formula  symmetry  functional  remark  magnetic moment [μB/formula unit]
rhombohedral PbMg(CO3)2  R-3  r²SCAN+rVV10  -  0.00
Pd3Fe  C2/m  GGA-PBE  another spin order may be lower  4.05
hexagonal Fe3TlTe3  P63/m  TPSS  -  6.11
orthorhombic YCrN2  Pnma  r²SCAN  -  0.00
ThTaN3  Pm-3m  r²SCAN+rVV10  -  0.00
tetragonal Pd3Bi  I-4  r²SCAN  -  0.00
RhPt9Cu2  P4/mmm  r²SCAN  -  0.00
trigonal Pb3TeI3Cl  P-3m1  vdW-DF3-opt2  -  0.00